First-principles data

B2 BeNi; PET-OMAD-S (machine-learned potential); mean linear thermal expansion coefficient at 300 K 10.66 10⁻⁶/K; mean Grüneisen parameter at 300 K 1.514; heat capacity at constant pressure at 300 K 39.66 J/(mol K); entropy at 298.15 K 36.26 J/(mol K)